Computed values

r2SCAN+rVV10 run on Cd₂GeSe₄ in I-4, no. 82 finished: energy of formation = -0.55 eV per atom
PET-OMAD-S (machine-learned potential) run on θ-TaN in P-6m2 finished: energy of formation = -1.36 eV per atom [measured: TaN (phase not stated): formation enthalpy -1.26 eV/atom (298 K)]